Compound & Symmetry & System & Functional & Bulk modulus [GPa] \\
\hline
Co6Ga5Ge & No. 65 & - & PET-OMat-S (machine-learned potential) & 166 \\
RbMoO2(AsO4) & Fddd & - & r²SCAN & 40 \\
CaMn2O4 & Pbcm & - & r2SCAN+U & 127 \\
Sr4Bi2Te & No. 122 & - & r2SCAN+rVV10 & 34 \\
AgRh5S8 & No. 216 & - & r²SCAN & 117 \\
InSiCN & No. 156 & - & r²SCAN & 175 \\
Cu6AlGe & No. 25 & - & r²SCAN & 148 \\
IrGe2 & No. 12 & - & r²SCAN & 162 \\
YPdAuSi2 & No. 119 & - & r²SCAN & 137 \\
Ni2AuAgPb4 & P2/m & on the lattice of Ni2AuAgSn4 & r²SCAN & 130 \\
Li4Pd2Sn & No. 1 & - & r2SCAN+rVV10 & 56 \\
Zr2AuZn & No. 123 & - & PET-MAD-S 1.6 (machine-learned potential) & 107 \\
Pd3Cd & No. 221 & at the lattice parameters of Pd3In & WC & 150 \\
tetragonal Fe3B & I-4 & - & r²SCAN & 194 \\
BaPt2Zn2 & No. 139 & - & r²SCAN & 90 \\
TaCl4F & No. 82 & - & r2SCAN+rVV10 & 11 \\
Mg2Sc3CrS8 & R-3m & - & r²SCAN & 77 \\
YAgZn2 & No. 63 & - & r²SCAN & 83 \\
L12 TiPd3 & - & - & r²SCAN & 199 \\
BaCaBO3F & No. 174 & - & SevenNet-l3i5 (machine-learned potential) & 69 \\
BaMgZn2Ge2 & No. 164 & - & r²SCAN & 56 \\
Ti6Ge2Si & P-62m & - & MACE-MPA-0 (machine-learned potential) & 152 \\
Ca2YC6 & C2/m & - & r²SCAN & 79 \\
Y2ZrPd3Al3 & Amm2 & - & r²SCAN & 112 \\